Computed values

Calculations on monoclinic SrLaFeSnO6 (space group P2_1, monoclinic) with r2SCAN+U yield a lowest zone-centre optical mode frequency of 90 cm^-1.